Within r2SCAN meta-GGA, triclinic Mg<sub>2</sub>B<sub>2</sub>O<sub>5</sub>(01-1) surface (outermost layer O, subsurface Mg) is found to have a calculated surface band gap of 5.53 eV.
Within r2SCAN meta-GGA, CaTi<sub>2</sub>O<sub>5</sub>(010) surface (Pbam, No. 55) (outermost layer a half-occupied layer of Ti<sub>2</sub>O<sub>2</sub>, subsurface O) is found to have a calculated surface band gap of 2.36 eV.
A (001)-oriented surface of merwinite (Ca<sub>3</sub>MgSi<sub>2</sub>O<sub>8</sub>) (outermost layer O (out of CaO<sub>2</sub>), subsurface CaO (out of CaO<sub>2</sub>), Si, SiO<sub>2</sub>, Ca, CaO<sub>3</sub>, O, Mg, Mg, O, CaO<sub>3</sub>, Ca, SiO<sub>2</sub>, Si, CaO<sub>2</sub>, CaO<sub>2</sub> and Si) was studied in r2SCAN meta-GGA, where its calculated surface band gap equals 4.68 eV.
Within r2SCAN meta-GGA, scheelite GdVO<sub>4</sub>(001) surface (outermost layer 2 O, subsurface GdV) is found to have a calculated surface band gap of 3.26 eV.